Calculated properties

Compound	Space group	Theory	Result
AlB3N3P	No. 25	PET-OMat-S+D3(BJ) (machine-learned potential)	unit-cell volume (Z = 1) 87.87 Å³
GeSi3O8	No. 5	DFT-PBE	volume of the conventional unit cell 365.2 Å³; number of formula units Z 2
kesterite-type CZTS	-	MACE-MPA-0 (machine-learned potential)	volume of the conventional unit cell (Z = 2) 326.2 Å³
Cu6BSn2	No. 225	r2SCAN+rVV10	unit cell volume (36 atoms) 484.8 Å³